DFT results

Compound; Symmetry; Case; Method; Remark; Result
BiGa0.25Sc0.75O3/Sr0.5Pb0.5TiO3 heterojunction (substrate: BiGa0.25Sc0.75O3(001)); -; -; a dielectric-dependent hybrid + SOC; this method failed a lab check: barrier for electrons; CBO (Sr0.5Pb0.5TiO3 relative to BiGa0.25Sc0.75O3) -0.710 eV
Ag3F; Pmm2; -; r2SCAN; -; E_form -0.55 eV/atom
AgAuO2; P21/c; fluorine atom occupying an oxygen lattice site, in equilibrium with the competing phases the host would decompose into; r2SCAN with HSE06 band edges; -; energy of defect formation with the Fermi level at the gap centre 1.41 eV
CaCu2Zn3; P6/mmm; -; r2SCAN; -; "average volume of calcium atoms by Bader partitioning 13.7 Å^3; average volume of copper atoms by Bader partitioning 16.0 Å^3; average volume of zinc atoms by Bader partitioning 16.9 Å^3"
O6RaRe2; Cmmm; -; r2SCAN; -; E_form -2.04 eV/atom
PtGe(101) on top of AlF3(01-12); -; -; r2SCAN+rVV10; this method failed a lab check: work of separation; interface separation energy 0.31 J m⁻²
SrMg2As2(10-11)/Ag2BaSnS4(010); -; -; r2SCAN+rVV10 with HSE06 band edges; -; "VBO (SrMg2As2 relative to Ag2BaSnS4) 0.98 eV; CBO (SrMg2As2 relative to Ag2BaSnS4) 1.52 eV"
Cu3MgSr3; Cmcm; -; r2SCAN; -; resistivity × MFP, worst axis 37.5 ×10⁻¹⁶ Ω m²
InAl2B2N5; Imm2; +3% uniaxial strain along [001]; PBEsol; without LO-TO splitting; highest-frequency Γ mode without LO–TO splitting 940 1/cm
NSc3Zn3; Fd-3m; -; r2SCAN; -; "closest Sc–N contact distance 2.25 Å; nearest-neighbour spacing d(Zn–Zn) 2.57 Å"
NaTl2PaS4; P2/m; -; r2SCAN+rVV10; -; "effective electron mass at 3° to the [101] direction 1.5 m0; b-axis electron effective mass 3.8 m0; effective electron mass at 11° to the [10−1] direction 7.6 m0"
HfC(100) on top of CaHBr(001); -; -; r2SCAN+rVV10; -; "d_min (film–substrate) 3.47 Å; interfacial dipole shift 0.38 eV"
BaO3Sr2; P-3m1; -; r2SCAN; -; "modulus of elasticity in shear 50.1 GPa; Young modulus 126 GPa; lateral contraction ratio ν 0.26; density ρ 5.40 g cm⁻³; bulk modulus −V(∂P/∂V) 86.4 GPa; Ranganathan–Ostoja-Starzewski anisotropy index 0.04"
Ag2SeF6; C2/m; electrons; r2SCAN + SOC; -; "thermoelectric power (TEP) at 600 K with doping of 1e+18 per cubic centimetre -706 μV/K; thermoelectric power (TEP) at 600 K with doping of 1e+19 per cubic centimetre -508 μV/K; thermoelectric power (TEP) at 600 K with doping of 1e+20 per cubic centimetre -318 μV/K; thermoelectric power (TEP) at 600 K with doping of 1e+21 per cubic centimetre -158 μV/K"
CuPt2Ti; I4/mmm; -; r2SCAN; -; mean atomic volume 14.2 Å3/atom
SBT; Cmc21; hole transport; HSE06 + SOC; -; "thermoelectric power (TEP) at 600 K with doping of 1e+18 per cubic centimetre 808 μV/K; thermoelectric power (TEP) at 600 K with doping of 1e+19 per cubic centimetre 610 μV/K; thermoelectric power (TEP) at 600 K with doping of 1e+20 per cubic centimetre 412 μV/K; thermoelectric power (TEP) at 600 K with doping of 1e+21 per cubic centimetre 217 μV/K"